Computed values

compound & space group & system & theory & 900 K Seebeck coefficient when doped to 1e+18 carriers per cubic centimeter [uV/K] & 900 K Seebeck coefficient when doped to 1e+19 carriers per cubic centimeter [uV/K] & 900 K Seebeck coefficient when doped to 1e+20 carriers per cubic centimeter [uV/K] & 900 K Seebeck coefficient when doped to 1e+21 carriers per cubic centimeter [uV/K] \\
\hline
N$_3$Sr$_2$V & No. 64 & positive charge carriers (holes) & r2SCAN + SOC & 735 & 537 & 340 & 153 \\